- α-SnS (Pnma): HSE06 + spin-orbit coupling conductivity-to-relaxation-time ratio (undoped, a direction, 600 K) 3.9e-05 ×10¹⁸ per Ω m s, conductivity-to-relaxation-time ratio (undoped, a direction, 900 K) 0.0037 ×10¹⁸ per Ω m s, intrinsic electrical conductivity in the b direction divided by the relaxation time at 600 K 0.00013 ×10¹⁸ per Ω m s, intrinsic electrical conductivity in the b direction divided by the relaxation time at 900 K 0.0098 ×10¹⁸ per Ω m s, σ<sub>c</sub>/τ (undoped, 600 K) 9.6e-05 ×10¹⁸ per Ω m s, σ<sub>c</sub>/τ (undoped, 900 K) 0.0072 ×10¹⁸ per Ω m s
- triclinic CaBi<sub>6</sub>O<sub>4</sub>(PO<sub>4</sub>)<sub>4</sub> (P-1, triclinic), calculated at 300 K: DFT-r2SCAN percentage ratio of third-order to harmonic forces under classical thermal sampling 13, percentage share of four-phonon interactions in the scattering of heat-conducting phonons 16, percentage of κ<sub>lat</sub> carried by phonon coherences 36
- trigonal LaPdSbO<sub>6</sub> (P312, trigonal), electrons: HSE06 + spin-orbit coupling Seebeck coefficient S at T = 900 K and doping concentration 1e+18 cm⁻³ -805 uV/K, Seebeck coefficient S at T = 900 K and doping concentration 1e+19 cm⁻³ -607 uV/K, Seebeck coefficient S at T = 900 K and doping concentration 1e+20 cm⁻³ -409 uV/K, Seebeck coefficient S at T = 900 K and doping concentration 1e+21 cm⁻³ -214 uV/K
- orthorhombic Mg<sub>3</sub>Hf<sub>2</sub>TiIr<sub>3</sub>Al<sub>3</sub> (Imm2, orthorhombic), (001) plane strained biaxially by +0.75%: DFT-r2SCAN (remark: without LO-TO splitting) highest phonon wavenumber at q = 0 (without LO–TO splitting) 387 cm^-1